DFT results

- ZnNbO₃F (No. 12): r²SCAN E_hull 21 meV atom⁻¹, atomisation energy per atom 5.50 eV/atom, density ρ 4.66 g/cm3
- non-crystalline Ta₀.₆₂Ba₀.₁₅Zr₀.₁₃Ge₀.₁O₂.₁₆: r²SCAN+rVV10 (remark: a learned potential made the glass) density ρ 6.90 g/cm3